{"formula": "Nb2V3Si", "sg": "P63/mmc", "xc": "DFT (r2SCAN)", "calculated density [g/cc]": 6.93, "energy above the lowest-energy combination of other phases [meV atom⁻¹]": 30, "cohesion energy [eV/atom]": 5.62, "N(EF) [per eV per atom]": 0.82}
{"formula": "NaAlSb4", "sg": "Pnma", "xc": "r2SCAN+rVV10", "calculated density [g/cc]": 4.89, "energy above the lowest-energy combination of other phases [meV atom⁻¹]": 13, "cohesion energy [eV/atom]": 2.89}
{"formula": "glassy germanium-arsenic-tellurium-selenium (25 at.% Ge, 14 at.% As, 33 at.% Te and 28 at.% Se)", "xc": "r2SCAN+rVV10", "remark": "a learned potential made the glass", "mass density (ρ) [g/cc]": 4.82}
{"formula": "CrP2O7", "sg": "P21", "xc": "r2SCAN+U", "calculated density [g/cc]": 3.04, "energy above the lowest-energy combination of other phases [meV atom⁻¹]": 24}
{"formula": "spinel ZnV2O4", "xc": "DFT (r2SCAN)", "calculated density [g/cc]": 5.26, "energy above the lowest-energy combination of other phases [meV atom⁻¹]": -38, "cohesion energy [eV/atom]": 5.57, "experimental value": "density 5100 kg/m³"}
{"formula": "Zr4CuAl", "sg": "P4/mmm", "xc": "DFT (r2SCAN)", "calculated density [g/cc]": 6.30, "energy above the lowest-energy combination of other phases [meV atom⁻¹]": 65, "cohesion energy [eV/atom]": 5.24, "N(EF) [per eV per atom]": 0.83}
{"formula": "ZrO(NO3)2", "sg": "P-1", "xc": "r2SCAN+rVV10", "calculated density [g/cc]": 3.24, "energy above the lowest-energy combination of other phases [meV atom⁻¹]": 7, "cohesion energy [eV/atom]": 4.86}
{"formula": "glassy germanium-tellurium-selenium (6 at.% Ge, 78 at.% Te and 16 at.% Se)", "xc": "r2SCAN+rVV10", "mass density (ρ) [g/cc]": 5.481, "E [GPa]": 18.557, "CN_avg": 2.320, "avg. bond length [Å]": 2.734, "formation energy relative to the pure elements [eV/atom]": 0.081}